First-principles data

Within HSE12s, a (110)-oriented surface of Mg-In-Ga compound Mg4In5Ga (P4/mmm) (d_slab = 9.1 Å) (remark: doubtful: it includes the strain energy of another functional's geometry) is found to have a surface formation energy of 0.60 J/m².
AmSF (P4/nmm) was studied in DFT (r2SCAN), where its E_f equals -2.90 eV atom⁻¹.